Simulation summary

tetragonal Gd2Zr2O5Se2 [I4/mmm]; r2SCAN; electric field gradient V_zz at Gd 5.83 ×10²¹ V/m²; η of the EFG at Gd 0.00; absolute value of the nuclear quadrupole coupling constant of gadolinium 179 MHz; Gd NQR frequency ν_NQR (highest line) 89.6 MHz; electric field gradient V_zz at Zr 5.09 ×10²¹ V/m²; η of the EFG at Zr 0.00
monoclinic Ba5Bi2 [C2/c]; r²SCAN+rVV10; C11 29.4 GPa; C12 10.2 GPa; C13 15.3 GPa; C22 24.2 GPa; C23 14.4 GPa; C33 40.4 GPa
Hf6CoGa2 [P-62m]; r2SCAN; volumetric mass density 12.28 g cm⁻³; E_hull (compound itself excluded from the hull) 11 meV per atom; cohesive energy per atom 5.79 eV/atom
rhombohedral Ti4V(PO4)6 [R-3]; HSE06; calculated band gap 2.21 eV
trigonal CsCuCdCl6 [P312]; r²SCAN+rVV10; energy offset ΔE to the next same-spin valence band 0.00 eV
RuRh4Al5 [P4/mmm], (101) surface, 5.8 Å film; r2SCAN; E_surf 2.83 J m-2
hexagonal Nd3CoAlS7 [P6_3]; r²SCAN shifted to the HSE06 gap; refractive index n (λ → ∞) 2.47; ε_∞ 6.12; RI at 589 nm 2.69; birefringence in the long-wavelength limit 0.069; birefringence value (Δn) at λ = 589 nm 0.323; absorption threshold for vertical transitions at α = 1 μm⁻¹ 2.22 eV
tetragonal TaW3 [P4/mmm]; HISS; calculated band gap 0.00 eV
rhombohedral NdMn3V4O12 [R-3]; r²SCAN+U; hole eff. mass (ab plane) 9.2 m0; m*_h,∥c 6.2 m0
monoclinic AlGaTeSSe [Cc], (1,1) superlattice; PET-OMAD-S (machine-learned potential); volume per atom 28.1 A^3/atom
stannite-type copper zinc silicon selenide, mobile holes (h⁺); HSE06+SOC; Seebeck coefficient (1e+18 cm⁻³ doping, 600 K) 614 uV/K; Seebeck coefficient (1e+19 cm⁻³ doping, 600 K) 418 uV/K; Seebeck coefficient (1e+20 cm⁻³ doping, 600 K) 239 uV/K; Seebeck coefficient (1e+21 cm⁻³ doping, 600 K) 116 uV/K
half-Heusler YNiSb, calculated at 600 K; r2SCAN; κ_L 4.2 W/m-K; lattice thermal conductivity without isotope scattering 4.2 W/m-K; lattice thermal conductivity κ_L for 100 nm grains 3.5 W/m-K; lattice heat diffusivity 2.2 mm²/s; C_V 1.94 MJ/(m³ K); heat-capacity-weighted relative anharmonic linewidth (% of phonon frequency) 1.8
tetragonal CaCuZnSn2 [I-4m2]; r2SCAN; absorption cross section per unit volume of a small sphere in water from 400 to 700 nm 11 μm²/μm³; absorption cross section per unit volume of a small sphere in water from 700 to 1350 nm 7.7 μm²/μm³
CaAuZn2Pb [I4mm]; PBEsol; volume per atom 21.7 A^3/atom
Pm-3m YPt3(100) on R3m KNO3(11-20); r²SCAN+rVV10 (remark: this method failed a lab check: work of separation); interface separation energy 0.68 J m-2
ScPt6Cu [P4/mmm]; PBEsol; bulk resistivity at room temperature 14.9 μΩ cm
SrZrGe2O7 [C2]; r2SCAN (remark: signs depend on the cell's orientation); Pockels tensor component r43 -2.58 pm/V; Pockels tensor component r32 -2.05 pm/V; Pockels tensor component r41 2.03 pm/V; Pockels tensor component r52 1.04 pm/V; Pockels tensor component r61 0.79 pm/V; Pockels tensor component r63 0.60 pm/V
orthorhombic Zr2Cr3Si [Cmcm]; r2SCAN; mean Bader basin volume V_Bader of Zr 15.8 Å^3; mean Bader basin volume V_Bader of Cr 15.4 Å^3; mean Bader basin volume V_Bader of Si 20.3 Å^3
rhombohedral Rb2Hg(SeO3)2 [R-3m]; r2SCAN; averaged Rb self-IFC 37 N/m; averaged Hg self-IFC 101 N/m; averaged Se self-IFC 559 N/m; averaged O self-IFC 198 N/m
rhombohedral SrNi4P2 [R-3m]; r2SCAN; electronic density of states at the Fermi level N(E_F) 0.55 per eV per atom
orthorhombic V3CrB6 [Amm2]; r2SCAN; volume per atom 8.1 A^3/atom
tetragonal Ba3Cu3Sc4O12 [I4/mcm], calculated at 600 K; r2SCAN; median heat-carrier MFP 11 nm; median group velocity v_g of the heat carriers 2.6 km/s; median τ of heat-carrying phonons 4.4 ps
cubic CrMn2Ni [Fm-3m], (110) facet, slab thickness = 8.0 Å; PBEsol+DMFT; long-time d-shell moment in the paramagnet (maximum over sites) 3.477 μ_B; largest unscreened (instantaneous) d-shell local moment 3.650 μ_B
CsRhNpS3 [P21/m]; r²SCAN+rVV10; volume per atom 27.6 A^3/atom
tetragonal MgCdSeS [I4_1md]; r2SCAN; lowest optical phonon frequency at Γ (imaginary shown as negative) 58.01 cm⁻¹
tetragonal NaH4F5 [I4_1/a]; r2SCAN; electric field gradient V_zz at Na -0.189 ×10²¹ V/m²; η of the EFG at Na 0.00; absolute value of the nuclear quadrupole coupling constant of sodium 0.474 MHz; Na NQR frequency ν_NQR (highest line) 0.237 MHz; electric field gradient V_zz at H 2.86 ×10²¹ V/m²; η of the EFG at H 0.01
YVSb3 [Pbcm]; r2SCAN; net magnetization 0.00 Bohr magnetons per atom
orthorhombic SrZn2O3 [Immm], F dopant on an O site, Wyckoff position 2c at (0.5, 0.5, 0); r²SCAN with HSE06 band edges; (+/0) donor level above the valence band 2.97 eV; (+/0) donor level below the conduction band 0.01 eV
rhombohedral manganese (Mn) [R-3m], P = 5 GPa; MEAM (force field) (remark: without LO-TO splitting); highest-frequency Γ mode without LO–TO splitting 227 cm⁻¹
tetragonal Mg2AuGa8 [P4/mmm]; r2SCAN; DOS at E_F with SOC 0.39 per eV per atom
rhombohedral YAsO3 [R3m]; r2SCAN; maximum Pockels coefficient r_max 3.68 pm/V; (n³r)_max 22.2 pm/V; highest n³r normalized by the relative permittivity in the field direction 3.03 pm/V
tetragonal Sc3Pt12Al [P4/mmm]; r2SCAN; unscreened intraband plasma energy 4.00 eV; minimum unscreened plasma energy over polarizations 3.20 eV; position of the lowest plasmon resonance 21.37 eV; total solar absorptance of an opaque surface 42 %; luminous transmittance T_lum for a 10 nm thin film 12 %; hyperbolic bandwidth 0.00 eV